Computed values

cubic InCuNiCo (F-43m, #216); MACE-MPA-0 (machine-learned potential); unit cell volume: 216.1 Å³; number of formula units Z: 4
tetragonal TiZr2N3 (I4/mmm, #139); DFT (PBEsol); unit cell volume (12 atoms): 133.3 Å³; volume per atom: 11.11 Å³
tetragonal PtIrSc2 (P4/mmm, #123); DFT (PBEsol); unit cell volume (Z = 1): 67.04 Å³; volume per atom: 16.76 Å³
rhombohedral RePbO3 (R-3c, #167); r2SCAN meta-GGA; unit cell volume (hexagonal axes): 382.2 Å³; number of atoms in the cell: 30; volume per atom: 12.74 Å³
monoclinic AlAuCsF6 (C2, #5); r²SCAN+rVV10; unit cell volume: 332.4 Å³; number of formula units Z: 2; volume per atom: 18.47 Å³
tetragonal Sn2LaNaO6 (P4/mmm, #123); r²SCAN+rVV10; unit cell volume: 131.0 Å³; number of atoms in the cell: 10
hexagonal Ir3Co2Ti3 (P-62m, #189); SG4; unit cell volume (Z = 1): 107.6 Å³
Sb2Te2Se (Cm); rev-vdW-DF2; unit cell volume: 623.8 Å³; number of atoms in the cell: 20; volume per atom: 31.19 Å³